When Gd4B3C4 (P2/m, No. 10) is calculated with r2SCAN, the unit-cell volume (11 atoms) is 158.7 Å³.
When Cd10SSeTe8 (C2/m, No. 12) is calculated with PBEsol, the unit cell volume is 1029 Å³ and the number of formula units Z is 2.
When Ba2Sm2Mn4O11 (Ibam, No. 72) is calculated with r2SCAN, the unit cell volume is 946.2 Å³, the number of atoms in the cell is 76 and the volume per atom is 12.45 Å³.
When KCuZrTe3 (Cmcm, No. 63) is calculated with r2SCAN+rVV10, the cell volume V is 692.9 Å³ and the number of atoms in the cell is 24.
We ran mBEEF on SiGe3 (P-4m2, No. 115) and found that its volume of the unit cell is 87.19 Å³ and its number of formula units Z is 1.
When In3P2Sb (Imm2, No. 44) is calculated with PBE, the cell volume V is 353.7 Å³, the number of formula units Z is 2 and the volume per atom is 29.47 Å³.
When RaIrPtSe6 (P312, No. 149) is calculated with PBEsol, the volume of the conventional unit cell (Z = 1) is 259.4 Å³.
When BaAg3In (I4mm, No. 107) is calculated with r2SCAN, the unit cell volume (Z = 2) is 261.9 Å³.
When GaSe (I4/mcm, No. 140) is calculated with PBEsol, the cell volume V (16 atoms) is 355.7 Å³.
When Hg2Zn5Te7 (I-4m2, No. 119) is calculated with PBEsol, the volume of the unit cell is 831.3 Å³, the number of formula units Z is 2 and the volume per atom is 29.69 Å³.
We ran r2SCAN on Rh2OsO6 (P4_2/mnm, No. 136) and found that its unit cell volume (Z = 2) is 189.0 Å³.
When Mn2InGe (P4/mmm, No. 123) is calculated with PBEsol, the cell volume V is 56.67 Å³ and the number of formula units Z is 1.